Calculated properties

PBE+D3(BJ) run on TlGaSSe [P3m1], sheet, 1 layer finished: energy of cleavage = 0.3 J/m²
DFT (LDA) run on 3R-MoSSe [R3m], nanosheet, 4 layers finished: energy of cleavage = 0.4 J/m²
PET-OMat-S+D3(BJ) (machine-learned potential) run on Hf2 S1 Se3 [P-3m1], nanosheet, 1 layer finished: energy of cleavage = 0.4 J/m²
PBE+D3(BJ) run on Nb1 Se2 [P63/mmc], nanosheet, 4 layers finished: energy of cleavage = 0.6 J/m²
DFT (LDA) run on Al1 Se1 [C2/m], nanosheet, 2 layers finished: energy of cleavage = 0.2 J/m²
r2SCAN+D3(BJ) run on matlockite-type CaHBr, nanosheet, 1 layer finished: energy of cleavage = 0.3 J/m²
PBE+D3(BJ) run on Mo1 S4 W1 [Cm], nanosheet, 1 layer finished: energy of cleavage = 0.5 J/m²
vdW-DF-cx run on CdCl2 [R-3m], sheet, 2 layers finished: energy of cleavage = 0.3 J/m²
optB88-vdW run on Br3 Sb1 [C2/m], nanosheet, 4 layers finished: energy of cleavage = 0.3 J/m²
PBE+D3(BJ) run on monoclinic InSe [C2/m], sheet, 4 layers finished: energy of cleavage = 0.5 J/m²
rev-vdW-DF2 run on FeOCl [Pmmn], sheet, 2 layers (remark: not the ground state) finished: energy of cleavage = 0.2 J/m²
PET-OMat-S+D3(BJ) (machine-learned potential) run on Pt1 S2 [P-3m1], nanosheet, 1 layer finished: energy of cleavage = 0.6 J/m²